Computed values

| compound | space group | system | functional | remark | result |
|---|---|---|---|---|---|
| Cu3Co3Te8 | R-3m | - | r²SCAN | - | ε2^inter(0.5 eV) 32; ε2^inter(0.75 eV) 28; ε2^inter(1 eV) 27; ε2^inter(1.25 eV) 16; ε2^inter(1.5 eV) 18; ε2^inter(2 eV) 17 |
| C26H16O2 | P21/c | at 0.5 GPa | r2SCAN+D4 | doubtful: the cell isn't fully relaxed | CBM effective mass 1.25 m_0 |
| RhBiLi4O6 | C2, monoclinic | - | HSE06 | - | computed bandgap 2.23 eV |
| AlGa2Pt2 | P-3m1, trigonal | - | HSE06 | - | density of states within about 0.4 eV of the Fermi energy 0.165 states/eV per atom |
| In2CdTe3Se | P1, triclinic | - | r2SCAN+rVV10 | - | mean net atomic charge of Cd from Bader analysis 0.62 e; mean net atomic charge of In from Bader analysis 0.89 e; mean net atomic charge of Te from Bader analysis -0.54 e; mean net atomic charge of Se from Bader analysis -0.77 e |
| beta-salt of tartar | - | electron trapped by its own lattice distortion | r²SCAN | - | self-trapping energy 1.06 eV; level depth from the CBM (E_CBM − E) 3.61 eV; distortion energy E_dist 2.55 eV; barrier height for site-to-site hopping 0.95 eV |
| CaLiRbI4 | P21/m, monoclinic | - | r2SCAN+rVV10 | - | energy above the ground-state hull 57 meV per atom; energy of cohesion 3.13 eV atom⁻¹; D_calc 3.96 g cm⁻³; formation energy E_f calculated with spin–orbit coupling (SOC) -1.617 eV atom⁻¹ |
| Zn3Cd4S6Se | R3m, rhombohedral | at 2 GPa | GGA-PBEsol | - | mean atomic volume 22.0 Å³/atom |
| Fe2SN3 | Pm, monoclinic | - | r²SCAN | doubtful: the cell isn't fully relaxed | ΔH_mix relative to FeN2 (Pnnm) and FeS2 (Pnnm) 207.5 meV per atom; ν_VRH 0.218; longitudinal sound speed in the polycrystalline material 7.944 km/s; S-wave velocity of the polycrystalline material 4.770 km/s; θD from the mean sound velocity 750.6 K |
| V6CrCo | Pm-3 | - | r²SCAN | - | electronic density of states at the Fermi level N(EF) 0.91 per eV per atom |
| FePd2Se6 | C2/m | - | r2SCAN+rVV10 | - | formation energy -0.26 eV atom⁻¹ |
| Cr4ZnAgSe8 | F-43m, cubic | - | r²SCAN | - | maximum phonon wavenumber 282 cm^-1; first moment of the normalized phonon density of states 166 cm^-1; Debye characteristic temperature from the first moment of the phonon spectrum 318 K; largest phonon DOS gap 7 cm^-1; zero-point energy (ZPE) 30.8 meV per atom; gravimetric heat capacity at constant volume (298 K) 0.325 kJ/(kg K) |
| Ti2O7S | Cccm, orthorhombic | - | r2SCAN+rVV10 | - | mean atomic volume 12.9 Å³/atom |
| Ba2Cu3P | Pmm2 | on the lattice of Ba2Pd3P | GGA-PBEsol | - | density of states within about 0.2 eV of the Fermi energy 0.425 states/eV per atom; intraband plasma frequency ωp (isotropic average) 3.253 eV; (ρλ)_avg over directions 23.03 10⁻¹⁶ Ω m² |
| PdNb2S5 | C2/m, monoclinic | free carriers (electrons) | r2SCAN with spin–orbit coupling | The undoped crystal's own electrons and holes change the coefficient by 10 μV/K or more up to 10²⁰ per cm³ at 300 K, up to 10²¹ at 600 K and up to 10²¹ at 900 K, and the second set's often at heavier doping and lower temperature too. Those values, of which some even have their sign reversed, hang on the overlap, and on giving electrons and holes the same relaxation time. r2SCAN can close a real gap. HSE06 gives these bands no gap | thermoelectric power at 600 K and a carrier density of 1e+18 cm⁻³ -9 uV/K; thermoelectric power at 600 K and a carrier density of 1e+19 cm⁻³ -10 uV/K; thermoelectric power at 600 K and a carrier density of 1e+20 cm⁻³ -13 uV/K; thermoelectric power at 600 K and a carrier density of 1e+21 cm⁻³ -38 uV/K |
| IrKCs2O6 | Fm-3m, cubic | - | r²SCAN | - | average phonon frequency of the Cs atoms 62 cm^-1; average phonon frequency of the K atoms 152 cm^-1; average phonon frequency of the Ir atoms 199 cm^-1; average phonon frequency of the O atoms 401 cm^-1 |